Calculated properties

| formula | space group | system | functional | remark | result |
|---|---|---|---|---|---|
| CsNaTe | P4/nmm, no. 129 | - | r2SCAN+rVV10 | - | mean Bader atomic volume of cesium 42.8 Å^3; mean Bader atomic volume of sodium 10.7 Å^3; mean Bader atomic volume of tellurium 63.6 Å^3 |
| AcH2I | P-3m1, no. 164 | - | r2SCAN+rVV10 | - | E_exfol 13.0 meV/Å²; E_exfoliation 26 meV/atom; interlayer binding energy for an energetically more favourable stacking 13.3 meV/Å² |
| Bi2SeS2 | Immm | - | r2SCAN with spin–orbit coupling | - | spin splitting of the valence band 0.00 meV; valence-band spin-splitting constant 0.00 eV Å; spin-splitting energy ΔE (CB) 0.00 meV; conduction-band spin-splitting coefficient α 0.00 eV Å |
| ordered Zr0.5Ti0.5Se2 | P2/m, no. 10 | - | HSE06 with spin–orbit coupling | - | electrical conductivity divided by relaxation time (undoped, third-best conducting axis, 300 K) 0.0034 ×10¹⁸ per Ω m s; electrical conductivity divided by relaxation time (undoped, third-best conducting axis, 600 K) 0.17 ×10¹⁸ per Ω m s; electrical conductivity divided by relaxation time (undoped, third-best conducting axis, 900 K) 0.91 ×10¹⁸ per Ω m s |
| CuAu7 | Fm-3m | - | r²SCAN | - | total DOS at the Fermi energy calculated with SOC 0.27 per eV per atom |
| Tl3Ag2PaSe6 | C2/m | - | r2SCAN+rVV10 | - | unscreened intraband plasma energy 1.85 eV; minimum unscreened ħω_p over polarizations 0.50 eV; lowest plasmon energy ħω_pl 12.33 eV; solar absorptivity of the opaque material 65 %; visible light transmission (VLT) through a 10 nm film 47 %; hyperbolic window width 0.06 eV |
| ordered ZrCu2Si0.5Ge1.5 | Amm2, no. 38 | - | GGA-PBEsol | doubtful: it relaxed to a cell whose proportions differ from the given one's by over 8% | K0 143 GPa |
| wurtzite GaAs | P63mc | - | r²SCAN | signs depend on the cell's orientation | electronic contribution to the Pockels coefficient r33 -3.70 pm/V; electronic contribution to the Pockels coefficient r51 1.12 pm/V; electronic contribution to the Pockels coefficient r13 1.17 pm/V |
| Ba5Sr4 | I4/mmm, no. 139 | neutral Sr interstitial (Sr_i), 27-atom cell | r²SCAN | - | largest displacement of a host atom 2.278 angstrom |
| C23H14O | P-1, no. 2 | - | r2SCAN+rVV10 | - | formation energy from the elements -0.02 eV atom⁻¹ |
| LaPd2SnSb | P4/nmm | - | r²SCAN | - | wavelength at the reflectance minimum 460 nm; dip reflectance 37 % |
| Sr6Y2O9 | P-3m1, no. 164 | - | r2SCAN+rVV10 | - | formation energy from the elements -3.29 eV atom⁻¹ |